DFT results

formula; space group; case; method; remark; result
RhPt6Cu5; Immm, #71; -; DFT-r2SCAN; -; "reflectivity for light of wavelength 450 nm 63 %; reflectivity for light of wavelength 550 nm 70 %; reflectivity for light of wavelength 633 nm 73 %; reflectivity for light of wavelength 650 nm 74 %"
Sc8CoAu2; C2/m, #12; -; DFT-r2SCAN; -; "minimum scandium–cobalt bond distance d_min 2.64 Å; minimum scandium–gold bond distance d_min 2.70 Å"
CaRhAs; I4/mmm, #139; -; DFT-r2SCAN; -; "mean net atomic charge of Ca from Bader analysis 1.36 e; mean net atomic charge of Rh from Bader analysis -0.38 e; mean net atomic charge of As from Bader analysis -0.98 e"
a-Si37.6B2O24.8N35.6; -; -; r²SCAN+rVV10; a learned potential made the glass; "average Born effective charge of B 2.10 e; average Born effective charge of N -2.28 e; average Born effective charge of O -1.91 e; average Born effective charge of Si 3.30 e"
HgPb7; Fm-3m, #225; -; DFT-r2SCAN; -; cell volume per atom 30 A^3/atom
TiPdGe; Pnma, #62; -; r²SCAN+DMFT at 600 K with a fixed double counting; -; proportion of states on the magnetic ions at the poorer edge of the DMFT band gap, defined as 0 if the gap is absent or set by a broad band 0.00 %
Cs3MoF6; I4/mmm, #139; -; r²SCAN+U shifted to the HSE06 gap; -; "direct-transition absorption onset at α = 1 × 10⁴ cm⁻¹ 5.37 eV; computed E_onset − Eg 2.36 eV; direct-transition absorption onset at α = 10 × 10⁴ cm⁻¹ 7.99 eV; α_dir(589 nm) 0.00 per μm; limiting efficiency of a 0.5-micrometre-thick solar cell based on the direct absorption spectrum 0.0 %"
C6H12ClCuNO5; Cc; (010) surface, ending in H over Cl, O, CuCH2, H, OH, N, O, C, C and C2H2, from the bulk band edges; r²SCAN+rVV10; -; surface electron affinity (EA) 5.2 eV